Simulation summary

1. LiCuIn2Te4 [I-42m], element: Cu: r2SCAN+rVV10, harmonic, at constant volume harmonic heat capacity C_V at 298 K (r2SCAN) 189.6 J/(mol K)
2. Na3Ba2Th3F18 [Im-3m]: r2SCAN+rVV10, harmonic, at constant volume harmonic heat capacity C_V at 298 K (r2SCAN) 582 J/(mol K)
3. titanium(IV) oxide (TiO2) [C2/m]: r2SCAN, harmonic, at constant volume harmonic heat capacity C_V at 298 K (r2SCAN) 54.6 J/(mol K) [experiment: TiO2 (rutile, P42/mnm): heat capacity = 55.29 J/(mol K) (300 K)]
4. NaBa3Ti5Ta3O21 [Cmc2_1], element: Ti: r2SCAN, harmonic, at constant volume harmonic heat capacity C_V at 298 K (r2SCAN) 637 J/(mol K)